Computed values

LiTaO2 [P6_3/mmc] by r²SCANh → volume of the conventional unit cell (8 atoms) 75.36 Å³
2-manganese tetraphosphide [P-1] by rVV10 → volume of the conventional unit cell 151.3 Å³, number of formula units Z 2
YBiO4 [I4_1/amd] by MACE-MPA-0 (machine-learned potential) → volume of the conventional unit cell 389.4 Å³, number of formula units Z 4
EuMnSi2O6 [C2/c] by PBE+U → volume of the conventional unit cell 502.4 Å³, number of formula units Z 4
EuAuIn [Pnma] by PBE → volume of the conventional unit cell (12 atoms) 307.4 Å³
SbTe5 [P2/m] by LDA → volume of the conventional unit cell (6 atoms) 187.9 Å³, volume per atom 31.32 Å³
Sr2CuZnO4 [P4/mmm] by r2SCAN → volume of the conventional unit cell 126.8 Å³, number of atoms in the cell 8
Th3Sb4 [I-43d] by r²SCAN+rVV10 → volume of the conventional unit cell 840.3 Å³, number of formula units Z 4